Crystal & Symmetry & Method & Colour CIELAB (L*) & Colour CIELAB (a*) & Colour CIELAB (b*) & Colour CIELAB (C*) \\
\hline
C1 Ho5 Si3 & P63/mcm, No. 193 & r²SCAN & 73 & -7 & 2 & 7 \\
Ni5 Sr1 Zn7 & Imm2, No. 44 & r²SCAN & 81 & 1 & 3 & 3 \\
Co1 Ho1 Si2 & Cmcm, No. 63 & r²SCAN & 69 & 2 & 0.00 & 2 \\
Ni1 Pt1 Zr2 & Amm2, No. 38 & r²SCAN & 77 & 0.00 & 1 & 1 \\
MgSc2Ta3N6 & C2/m & r²SCAN & 82 & -4 & 12 & 12 \\
Al1 Ge1 Sc1 & Pnma, No. 62 & r²SCAN & 77 & 1 & 0.00 & 1 \\
YMg4Ag2 & Cmmm & r²SCAN & 86 & 1 & -1 & 1 \\
Al7 Ca3 Cu2 & R-3m, No. 166 & r²SCAN & 82 & 0.00 & 1 & 1 \\